DFT results

r2SCAN gives Cu4Ca2GeP3 (space group P-4m2) an E_hull of 43 meV atom⁻¹, a cohesive energy of 3.98 eV atom⁻¹, a density of states at the Fermi level of 0.31 per eV per atom, a bare electronic specific heat coefficient γ of 7.2 mJ/(mol K²) and a volumetric mass density of 5.19 g/cc.

r2SCAN predicts that Sn2PdLa3 (space group Pnma) has an E_hull of 0.0 meV atom⁻¹, a cohesive energy of 4.68 eV atom⁻¹, a density of states at the Fermi level of 0.38 per eV per atom, a bare electronic specific heat coefficient γ of 5.40 mJ/(mol K²), a volumetric mass density of 6.82 g/cc and a formation enthalpy with spin-orbit coupling of -0.942 eV atom⁻¹.

r2SCAN predicts that AlAu3Mn (space group Cmcm) has an E_hull of 7 meV atom⁻¹, a cohesive energy of 3.76 eV atom⁻¹, a density of states at the Fermi level of 0.26 per eV per atom, a bare electronic specific heat coefficient γ of 3.00 mJ/(mol K²), a volumetric mass density of 13.61 g/cc and a formation enthalpy with spin-orbit coupling of -0.357 eV atom⁻¹.

r2SCAN gives Zr12ZnIn3 (space group P4/mmm) an E_hull of 10 meV atom⁻¹, a cohesive energy of 5.06 eV atom⁻¹, a density of states at the Fermi level of 0.86 per eV per atom, a bare electronic specific heat coefficient γ of 32.3 mJ/(mol K²) and a volumetric mass density of 7.16 g/cc.

r2SCAN gives GaAg2Mg7 (space group P3m1) an E_hull of 78 meV atom⁻¹, a cohesive energy of 2.13 eV atom⁻¹, a density of states at the Fermi level of 0.34 per eV per atom, a bare electronic specific heat coefficient γ of 8.0 mJ/(mol K²) and a volumetric mass density of 3.54 g/cc.

r2SCAN predicts that BiCoSc3 (space group P2_1/m) has an E_hull of 78 meV atom⁻¹, a cohesive energy of 4.25 eV atom⁻¹, a density of states at the Fermi level of 0.64 per eV per atom, a bare electronic specific heat coefficient γ of 7.55 mJ/(mol K²), a volumetric mass density of 6.15 g/cc and a formation enthalpy with spin-orbit coupling of -0.421 eV atom⁻¹.

r2SCAN predicts that Ga3NiSr (space group Cmcm) has an E_hull of 57 meV atom⁻¹, a cohesive energy of 3.47 eV atom⁻¹, a density of states at the Fermi level of 0.31 per eV per atom, a bare electronic specific heat coefficient γ of 3.65 mJ/(mol K²) and a volumetric mass density of 6.24 g/cc.

r2SCAN predicts that MgRuIrSn (space group F-43m) has an E_hull of 0.0 meV atom⁻¹, a cohesive energy of 4.92 eV atom⁻¹, a density of states at the Fermi level of 0.28 per eV per atom, a bare electronic specific heat coefficient γ of 2.64 mJ/(mol K²), a volumetric mass density of 11.66 g/cc and a formation enthalpy with spin-orbit coupling of -0.304 eV atom⁻¹.

r2SCAN predicts that MoNbB (space group Cmcm) has an E_hull of 42 meV atom⁻¹, a cohesive energy of 6.64 eV atom⁻¹, a density of states at the Fermi level of 0.38 per eV per atom, a bare electronic specific heat coefficient γ of 2.64 mJ/(mol K²) and a volumetric mass density of 8.59 g/cc.

r2SCAN predicts that Sn2AlGaBa3 (space group Imm2) has an E_hull of 0.0 meV atom⁻¹, a cohesive energy of 3.42 eV atom⁻¹, a density of states at the Fermi level of 0.33 per eV per atom, a bare electronic specific heat coefficient γ of 5.46 mJ/(mol K²), a volumetric mass density of 4.98 g/cc and a formation enthalpy with spin-orbit coupling of -0.695 eV atom⁻¹.

r2SCAN gives CaMgPtSn (space group Amm2) an E_hull of 31 meV atom⁻¹, a cohesive energy of 4.01 eV atom⁻¹, a density of states at the Fermi level of 0.35 per eV per atom, a bare electronic specific heat coefficient γ of 3.24 mJ/(mol K²), a volumetric mass density of 7.02 g/cc and a formation enthalpy with spin-orbit coupling of -0.809 eV atom⁻¹.

r2SCAN gives Ru3Mo (space group Pmm2) an E_hull of 36 meV atom⁻¹, a cohesive energy of 6.14 eV atom⁻¹, a density of states at the Fermi level of 0.91 per eV per atom, a bare electronic specific heat coefficient γ of 8.60 mJ/(mol K²) and a volumetric mass density of 11.85 g/cc.

r2SCAN gives InIr2Mg8 (space group C2/m) an E_hull of 85 meV atom⁻¹, a cohesive energy of 2.97 eV atom⁻¹, a density of states at the Fermi level of 0.31 per eV per atom, a bare electronic specific heat coefficient γ of 7.9 mJ/(mol K²), a volumetric mass density of 5.00 g/cc and a formation enthalpy with spin-orbit coupling of -0.193 eV atom⁻¹.

r2SCAN gives Pd3BaP2 (space group C2/m) an E_hull of 45 meV atom⁻¹, a cohesive energy of 4.30 eV atom⁻¹, a density of states at the Fermi level of 0.51 per eV per atom, a bare electronic specific heat coefficient γ of 7.20 mJ/(mol K²) and a volumetric mass density of 7.33 g/cc.

r2SCAN predicts that RhMg16La2 (space group R3m) has an E_hull of 63 meV atom⁻¹, a cohesive energy of 2.24 eV atom⁻¹, a density of states at the Fermi level of 0.55 per eV per atom, a bare electronic specific heat coefficient γ of 24.5 mJ/(mol K²) and a volumetric mass density of 2.82 g/cc.

r2SCAN gives Y4MnIn (space group C2/m) an E_hull of 61 meV atom⁻¹, a cohesive energy of 3.89 eV atom⁻¹, a density of states at the Fermi level of 0.72 per eV per atom, a bare electronic specific heat coefficient γ of 10.20 mJ/(mol K²) and a volumetric mass density of 5.18 g/cc.

r2SCAN gives Au2AgPdBa8 (space group P2/m) an E_hull of 14 meV atom⁻¹, a cohesive energy of 2.94 eV atom⁻¹, a density of states at the Fermi level of 0.79 per eV per atom, a bare electronic specific heat coefficient γ of 22.2 mJ/(mol K²), a volumetric mass density of 4.84 g/cc and a formation enthalpy with spin-orbit coupling of -0.427 eV atom⁻¹.

r2SCAN predicts that SrMg2CrH8 (space group P-3m1) has an E_hull of 37 meV atom⁻¹, a cohesive energy of 2.58 eV atom⁻¹, a density of states at the Fermi level of 0.14 per eV per atom, a bare electronic specific heat coefficient γ of 4.0 mJ/(mol K²) and a volumetric mass density of 2.67 g/cc.

r2SCAN+rVV10 predicts that ZnAg3Ba2Sb4 (space group P-4m2) has an E_hull of 19 meV atom⁻¹, a cohesive energy of 3.27 eV atom⁻¹, a density of states at the Fermi level of 0.16 per eV per atom, a bare electronic specific heat coefficient γ of 3.8 mJ/(mol K²), a volumetric mass density of 7.16 g/cc and a formation enthalpy with spin-orbit coupling of -0.585 eV atom⁻¹.

r2SCAN predicts that Hf2Si (space group P-62m) has an E_hull of 75 meV atom⁻¹, a cohesive energy of 6.51 eV atom⁻¹, a density of states at the Fermi level of 0.34 per eV per atom, a bare electronic specific heat coefficient γ of 2.37 mJ/(mol K²), a volumetric mass density of 11.3 g/cc and a formation enthalpy with spin-orbit coupling of -0.717 eV atom⁻¹. Experimentally, Hf2Si (Al2Cu type, I4/mcm) has a density of 11.49 g/cm³. Experimentally, Hf2Si (I4/mcm) has a formation enthalpy of -190 kJ/mol (298 K).

r2SCAN predicts that Y3Au2 (space group P4/mbm) has an E_hull of 48 meV atom⁻¹, a cohesive energy of 4.60 eV atom⁻¹, a density of states at the Fermi level of 1.25 per eV per atom, a bare electronic specific heat coefficient γ of 14.75 mJ/(mol K²), a volumetric mass density of 8.68 g/cc and a formation enthalpy with spin-orbit coupling of -0.801 eV atom⁻¹.

r2SCAN gives SnSc3O (space group Pm-3m) an E_hull of 79 meV atom⁻¹, a cohesive energy of 5.25 eV atom⁻¹, a density of states at the Fermi level of 1.03 per eV per atom, a bare electronic specific heat coefficient γ of 12.10 mJ/(mol K²), a volumetric mass density of 5.14 g/cc and a formation enthalpy with spin-orbit coupling of -1.612 eV atom⁻¹.

r2SCAN gives HfMgY2N (space group P4/mmm) an E_hull of 105 meV atom⁻¹, a cohesive energy of 4.97 eV atom⁻¹, a density of states at the Fermi level of 0.78 per eV per atom, a bare electronic specific heat coefficient γ of 9.25 mJ/(mol K²), a volumetric mass density of 6.16 g/cc and a formation enthalpy with spin-orbit coupling of -0.747 eV atom⁻¹.

r2SCAN predicts that MnTb3B7 (space group Cmcm) has an E_hull of 0.0 meV atom⁻¹, a density of states at the Fermi level of 0.21 per eV per atom, a bare electronic specific heat coefficient γ of 5.4 mJ/(mol K²), a volumetric mass density of 7.92 g/cc and a net magnetic moment excluding 4f moments of 0.00 μB per formula unit.

r2SCAN gives Zn2Cu4MgSc (space group P4/mmm) an E_hull of 85 meV atom⁻¹, a cohesive energy of 3.19 eV atom⁻¹, a density of states at the Fermi level of 0.38 per eV per atom, a bare electronic specific heat coefficient γ of 7.20 mJ/(mol K²) and a volumetric mass density of 6.71 g/cc.

r2SCAN predicts that La2Pd2GeSb (space group P-6m2) has an E_hull of 24 meV atom⁻¹, a cohesive energy of 4.87 eV atom⁻¹, a density of states at the Fermi level of 0.48 per eV per atom, a bare electronic specific heat coefficient γ of 6.78 mJ/(mol K²), a volumetric mass density of 7.73 g/cc and a formation enthalpy with spin-orbit coupling of -1.119 eV atom⁻¹.

r2SCAN gives PtIr2Ni (space group P4mm) an E_hull of 64 meV atom⁻¹, a cohesive energy of 6.15 eV atom⁻¹, a density of states at the Fermi level of 0.93 per eV per atom, a bare electronic specific heat coefficient γ of 8.72 mJ/(mol K²), a volumetric mass density of 19.45 g/cc and a formation enthalpy with spin-orbit coupling of 0.002 eV atom⁻¹.

r2SCAN gives Au4SrSi2 (space group Cmmm) an E_hull of 14 meV atom⁻¹, a cohesive energy of 3.97 eV atom⁻¹, a density of states at the Fermi level of 0.37 per eV per atom, a bare electronic specific heat coefficient γ of 6.09 mJ/(mol K²), a volumetric mass density of 11.42 g/cc and a formation enthalpy with spin-orbit coupling of -0.428 eV atom⁻¹.

r2SCAN predicts that Y4GeSe3 (space group Cmmm) has an E_hull of 7 meV atom⁻¹, a cohesive energy of 5.37 eV atom⁻¹, a density of states at the Fermi level of 0.33 per eV per atom, a bare electronic specific heat coefficient γ of 6.24 mJ/(mol K²) and a volumetric mass density of 5.64 g/cc.

r2SCAN predicts that Sr2Cu4InGe3 (space group P-4m2) has an E_hull of 50 meV atom⁻¹, a cohesive energy of 3.67 eV atom⁻¹, a density of states at the Fermi level of 0.41 per eV per atom, a bare electronic specific heat coefficient γ of 9.7 mJ/(mol K²) and a volumetric mass density of 6.60 g/cc.

r2SCAN predicts that AlNi6Ge (space group P4/mmm) has an E_hull of 2 meV atom⁻¹, a cohesive energy of 4.76 eV atom⁻¹, a density of states at the Fermi level of 0.66 per eV per atom, a bare electronic specific heat coefficient γ of 12.56 mJ/(mol K²) and a volumetric mass density of 8.53 g/cc.

r2SCAN+rVV10 gives TlFrH (space group R-3m) an E_hull of 0.0 meV atom⁻¹, a density of states at the Fermi level of 0.06 per eV per atom, a bare electronic specific heat coefficient γ of 0.45 mJ/(mol K²), a volumetric mass density of 7.18 g/cc and a formation enthalpy with spin-orbit coupling of -0.179 eV atom⁻¹.